* Ba2CuIr (space group R3m), biaxially strained by -1.5% in the (0001) plane: PBEsol lowest Γ-point phonon frequency excluding acoustic modes (imaginary reported as negative) 58.89 cm^-1
* bismuth orthoniobate (BiNbO4) (space group Cmc21), biaxially strained by +1% in the (001) plane: r2SCAN lowest Γ-point phonon frequency excluding acoustic modes (imaginary reported as negative) -183.1 cm^-1, ⟨ε_∞⟩ 5.928, directionally averaged long-wavelength refractive index 2.435
* tetragonal lead(II) titanate: PBEsol (remark: doubtful: it relaxed to a cell whose proportions differ from the given one's by over 8%) lowest Γ-point phonon frequency excluding acoustic modes (imaginary reported as negative) 93.64 cm^-1
* GaInOs (space group I4mm): PBEsol lowest Γ-point phonon frequency excluding acoustic modes (imaginary reported as negative) 122.9 cm^-1
* ordered LuCuSTe0.5Se0.5 (space group Cm): r2SCAN lowest Γ-point phonon frequency excluding acoustic modes (imaginary reported as negative) 59.37 cm^-1
* GaHfPt (space group P-6m2): PBEsol lowest Γ-point phonon frequency excluding acoustic modes (imaginary reported as negative) 93.72 cm^-1
* Ga3NSb2 (space group I-4m2): LDA lowest Γ-point phonon frequency excluding acoustic modes (imaginary reported as negative) 34.16 cm^-1
* S8SnSr6 (space group Fm-3m): r2SCAN lowest Γ-point phonon frequency excluding acoustic modes (imaginary reported as negative) 73.12 cm^-1, ⟨ε_∞⟩ 4.337, directionally averaged long-wavelength refractive index 2.082, birefringence n_∥ − n_⊥ relative to the optic axis 0.000
* ordered Cd0.2Hg0.8S0.8Se0.2 (space group R3m): PBEsol lowest Γ-point phonon frequency excluding acoustic modes (imaginary reported as negative) 19.11 cm^-1
* Se3Ti2 (space group R-3c), biaxially strained by +1% in the (0001) plane: PBEsol lowest Γ-point phonon frequency excluding acoustic modes (imaginary reported as negative) 85.48 cm^-1
* Co2Mo (space group Immm): PBEsol lowest Γ-point phonon frequency excluding acoustic modes (imaginary reported as negative) 150.1 cm^-1
* BGa5InSb7 (space group R3m): r2SCAN lowest Γ-point phonon frequency excluding acoustic modes (imaginary reported as negative) 26.83 cm^-1
* As3SSc4 (space group Cmmm), (001) biaxial strain, ε_∥ = +2%, ε_⊥ = 0: r2SCAN lowest Γ-point phonon frequency excluding acoustic modes (imaginary reported as negative) 113.1 cm^-1
* ordered Mg0.25Cd0.75Se0.25Te0.75 (space group Pmm2): PBEsol lowest Γ-point phonon frequency excluding acoustic modes (imaginary reported as negative) 31.53 cm^-1
* ordered Cs0.5K0.5MgSb0.25As0.75 (space group I4mm): HSE06 lowest Γ-point phonon frequency excluding acoustic modes (imaginary reported as negative) 50.29 cm^-1
* ordered In0.5Al0.5N (space group P3m1), P = 4 GPa: PBEsol lowest Γ-point phonon frequency excluding acoustic modes (imaginary reported as negative) 139.0 cm^-1, lattice thermal conductivity at 300 K, averaged over x, y and z 98.83 W m⁻¹ K⁻¹, lattice thermal conductivity perpendicular to the c axis at 300 K 108.5 W m⁻¹ K⁻¹, c-axis component of the lattice thermal conductivity tensor at 300 K 79.42 W m⁻¹ K⁻¹, isotropic average of the lattice thermal conductivity tensor at 300 K in the absence of isotopic disorder 99.95 W m⁻¹ K⁻¹
* ordered PbS0.25Se0.5Te0.25 (space group P2/m), biaxially strained by -1.6% in the (001) plane: GFN1-xTB (tight binding) lowest Γ-point phonon frequency excluding acoustic modes (imaginary reported as negative) -89.17 cm^-1
* GaAlNP (space group P3m1), +1.5% uniaxial strain along [0001]: r2SCAN lowest Γ-point phonon frequency excluding acoustic modes (imaginary reported as negative) 121.5 cm^-1
* TiMoC (space group Cm): PBEsol lowest Γ-point phonon frequency excluding acoustic modes (imaginary reported as negative) 160.0 cm^-1, dimensionless electron–phonon coupling λ_el-ph 0.328, electronic mean free path ℓ at 300 K 3.801 nm
* ordered Al0.25In0.75N (space group Pm-3m): PET-OMat-S (machine-learned potential) lowest Γ-point phonon frequency excluding acoustic modes (imaginary reported as negative) -258.8 cm^-1
* PtSrZn (space group P63/mmc): r2SCAN lowest Γ-point phonon frequency excluding acoustic modes (imaginary reported as negative) 55.13 cm^-1, phonon-limited in-plane resistivity ρ_ab at 300 K 8.204 uOhm cm, phonon contribution to the c-axis resistivity at 300 K 16.88 uOhm cm, dimensionless electron–phonon coupling λ_el-ph 0.232, electronic mean free path ℓ at 300 K 17.20 nm
* Be2N3P (space group Cmc21), P = 10 GPa: PBEsol lowest Γ-point phonon frequency excluding acoustic modes (imaginary reported as negative) 315.7 cm^-1, ⟨ε_∞⟩ 4.658, directionally averaged long-wavelength refractive index 2.158
* Cl2CsF2In (space group P4/mmm): PBEsol lowest Γ-point phonon frequency excluding acoustic modes (imaginary reported as negative) 47.76 cm^-1, ⟨ε_∞⟩ 2.765, lowest photon energy hν with α ≥ 10 μm⁻¹ 4.860 eV, optical reflectivity at a wavelength of 589 nm 7.612 %, index of refraction at 589 nm 1.762, extinction coefficient κ (λ = 589 nm) 0.000
* AgAlGeS4 (space group I-4): LDA lowest Γ-point phonon frequency excluding acoustic modes (imaginary reported as negative) 66.24 cm^-1